## Ca2FeGe2 (space group C2/m, #12)
DFT-r2SCAN results
volume: 21.6 Å³ per atom

## AgHg2InSe4 (space group I-42m, #121), -1% biaxial strain in the (001) plane
DFT-r2SCAN results
lowest optical phonon at the zone centre (negative if imaginary): 19.30 cm⁻¹

## CuV2O6 (space group P-1), -1% uniaxial strain along [001]
MACE-MPA-0+D3(BJ) (machine-learned potential) results
lowest optical phonon at the zone centre (negative if imaginary): 100.9 cm⁻¹

## CoGaIO6 (space group P-31c, #163)
DFT-r2SCAN results
quadrupole coupling size (Ga): 11.4 MHz
highest NQR line (Ga): 5.72 MHz
field gradient Vzz (I): 1.76 ×10²¹ V/m²
field gradient's asymmetry (I): 0.00
quadrupole coupling size (I): 29.3 MHz
highest NQR line (I): 8.79 MHz

## RbTlPtF6 (space group P312, #149)
DFT-r2SCAN results
electrons per atom (filled shells, Rb 4p): 6.0
band centre from the valence band top (filled shells, Rb 4p): -8.89 eV
electrons per atom (filled shells, Tl 6s): 1.9
band centre from the valence band top (filled shells, Tl 6s): -2.36 eV
electrons per atom (filled shells, Tl 6p): 0.3
band centre from the valence band top (filled shells, Tl 6p): -3.59 eV

## RbPaVO5 (space group C2/c, #15)
DFT-r2SCAN results
sizes of spin moments (with spin-orbit coupling, V): 0.67 μB
net spin moment (with spin-orbit coupling): 0.99 μB per formula unit

## monoclinic ZrO2, complex of La substituting for Zr and a F interstitial defect
DFT-r2SCAN results
metastable transition level above valence band (-1/-2): 0.86 eV

## C6H5BKN3 (space group P-1, #2)
r2SCAN+rVV10 results
mean Bader basin volume (K): 20.7 Å³
mean Bader basin volume (B): 2.2 Å³
mean Bader basin volume (C): 12.1 Å³
mean Bader basin volume (N): 23.4 Å³
mean Bader basin volume (H): 7.4 Å³

## C3H7ClFN (space group P2_1/c, #14)
r2SCAN+rVV10 results
elastic constant (C11): 31.8 GPa
elastic constant (C12): 15.3 GPa
elastic constant (C13): 15.8 GPa
elastic constant (C22): 15.7 GPa
elastic constant (C23): 12.3 GPa
elastic constant (C33): 40.5 GPa

## Ba2Ag2TeSeF2 (space group P4mm, #99)
DFT-r2SCAN results
remark: signs depend on the cell's orientation
electrons' part of the Pockels coefficient (r13): -0.36 pm/V
electrons' part of the Pockels coefficient (r51): -0.46 pm/V
electrons' part of the Pockels coefficient (r33): -0.22 pm/V

## orthorhombic titanium monosilicide (001)/tetragonal barium triselenide (100) contact
r2SCAN+rVV10 with HSE06 band edges results
remark: this method failed a lab check: a barrier's change between two metals on one substrate
electron barrier: 0.68 eV
hole barrier: 1.18 eV

## SrCr2O7 (space group P42/nmc)
DFT-r2SCAN results
density: 3.38 g/cm³